Computed values

Task: estimate the r2SCAN meta-GGA result for pyrite iridium dioxide.
Answer: cell volume (Z = 4) 117.8 Å³ and volume per atom 9.816 Å³